DFT results

CaTa2O6 (P-3) | r²SCAN | decomposition energy ΔE_d (compound minus competing phases) 46 meV per atom
TlKH4 (I41/a, #88) | r²SCAN | crystal density 3.98 g cm⁻³ | decomposition energy ΔE_d (compound minus competing phases) 168 meV per atom | E_coh per atom 1.98 eV atom⁻¹